When hole transport in YBi(BO₃)₂ (space group R3̄, No. 148) is calculated with r2SCAN+SOC, the Seebeck coefficient at 900 K (doping 1e+18 per cm³) is 832 μV/K, the Seebeck coefficient at 900 K (doping 1e+19 per cm³) is 633 μV/K, the Seebeck coefficient at 900 K (doping 1e+20 per cm³) is 435 μV/K and the Seebeck coefficient at 900 K (doping 1e+21 per cm³) is 235 μV/K.
When hole transport in Cu₂O (space group Fd3̄m, No. 227) is calculated with HSE06+SOC, the Seebeck coefficient at 900 K (doping 1e+18 per cm³) is 747 μV/K, the Seebeck coefficient at 900 K (doping 1e+19 per cm³) is 549 μV/K, the Seebeck coefficient at 900 K (doping 1e+20 per cm³) is 355 μV/K and the Seebeck coefficient at 900 K (doping 1e+21 per cm³) is 187 μV/K.
We ran HSE06+SOC on conduction-band electrons in In₂TeSe₂ (space group C2/m, No. 12) and found that its Seebeck coefficient at 900 K (doping 1e+18 per cm³) is -552 μV/K, its Seebeck coefficient at 900 K (doping 1e+19 per cm³) is -419 μV/K, its Seebeck coefficient at 900 K (doping 1e+20 per cm³) is -240 μV/K and its Seebeck coefficient at 900 K (doping 1e+21 per cm³) is -96 μV/K.
When conduction-band electrons in CdBeTe₂ (space group I4̄2d, No. 122) is calculated with HSE06+SOC, the Seebeck coefficient at 900 K (doping 1e+18 per cm³) is -670 μV/K, the Seebeck coefficient at 900 K (doping 1e+19 per cm³) is -472 μV/K, the Seebeck coefficient at 900 K (doping 1e+20 per cm³) is -284 μV/K and the Seebeck coefficient at 900 K (doping 1e+21 per cm³) is -132 μV/K.